Computed values

* Ag3ScAl2O6 (C2/m, monoclinic): BEEF-vdW unit-cell volume 297.9 Å³, number of atoms in the cell 24, volume per atom 12.41 Å³
* FeGaB (P2/c, monoclinic): DFT (r2SCAN) volume of the conventional unit cell 815.0 Å³, number of atoms in the cell 72
* KNa3SiCN4 (Cm, monoclinic): PET-OMat-S (machine-learned potential) unit-cell volume 331.8 Å³, number of formula units Z 2
* NiPt5 (Cmmm): DFT (r2SCAN) conventional cell volume (12 atoms) 176.5 Å³, volume per atom 14.71 Å³
* Zn4SeS3 (R3m): DFT (r2SCAN) unit-cell volume (hexagonal axes) 487.9 Å³, number of formula units Z 3
* Ti3As4 (I-43d, cubic): SG4 cell volume 456.4 Å³, number of atoms in the cell 28
* La3TiO6 (P-62m, hexagonal): DFT-PBEsol unit cell volume 198.0 Å³, number of formula units Z 1
* WMoS3O (Amm2, orthorhombic): PET-MAD-S 1.6 (machine-learned potential) cell volume 194.5 Å³, number of atoms in the cell 12, volume per atom 16.21 Å³
* CaAgAs (P6_3/mmc, hexagonal): DFT-PBEsol cell volume V (6 atoms) 130.1 Å³
* Li4PbNiO6 (C2, monoclinic): r2SCAN+U conventional cell volume (Z = 2) 228.2 Å³
* Al2Sn2TeSe (P2/m, monoclinic): r2SCAN+rVV10 cell volume 364.2 Å³, number of formula units Z 2
* YMg2Ru (Cmcm, orthorhombic): DFT (r2SCAN) volume of the unit cell (16 atoms) 341.3 Å³, volume per atom 21.33 Å³
* L21 Cu2NiSn: MACE-MPA-0 (a learned potential that was trained on PBE), at its own relaxed structure and not DFT's conventional cell volume 222.7 Å³, number of atoms in the cell 16, volume per atom 13.92 Å³
* KLu2NbO6 (R3, rhombohedral): HSE03+SOC volume of the unit cell (hexagonal axes, Z = 3) 423.8 Å³, volume per atom 14.13 Å³
* ordered Sn0.25Si0.75 (P2_1/m, monoclinic): DFT-PBEsol unit cell volume 183.4 Å³, number of atoms in the cell 8
* CsK2AgO2 (I4/mmm, tetragonal): hybrid DFT (HSE06) cell volume V (12 atoms) 290.0 Å³, volume per atom 24.17 Å³
* BaCuSb2 (Cmcm, orthorhombic): r2SCAN+rVV10 volume of the conventional unit cell (Z = 4) 439.2 Å³, volume per atom 27.45 Å³
* Au2TiAl (Fm-3m, cubic): DFT (r2SCAN) cell volume (Z = 4) 263.5 Å³
* Ca2NiWO6 (I4/m): DFT (r2SCAN) unit cell volume (Z = 2) 230.4 Å³
* SrCaCd (P4/nmm, tetragonal): r2SCAN+D3(BJ) unit cell volume 220.1 Å³, number of formula units Z 2, volume per atom 36.69 Å³
* η-AuSn4 (Ccce): revPBE+D3 cell volume V (Z = 4) 493.8 Å³
* Au6Al2Sn (C2/m): DFT (r2SCAN) unit-cell volume (Z = 2) 341.1 Å³
* C4SO7 (R3): DFT-PBEsol cell volume V (hexagonal axes) 419.0 Å³, number of atoms in the cell 36
* Sn5Te3SeS (R3m, rhombohedral): r2SCAN+rVV10 unit cell volume (hexagonal axes) 877.2 Å³, number of formula units Z 3